{"formula": "monoclinic Cs(OF2)(PF6)", "sg": "P21/m, No. 11", "xc": "r²SCAN+rVV10", "magnetic moment [μ_B/atom]": 0.00}
{"formula": "NaNbS6", "sg": "Cc", "xc": "DFT (r2SCAN)", "strongest IR peak position [cm⁻¹]": 285, "integrated intensity of the strongest infrared absorption band [km/mol]": 151, "total integrated IR intensity [km/mol]": 896, "highest polar LO phonon frequency [cm⁻¹]": 524}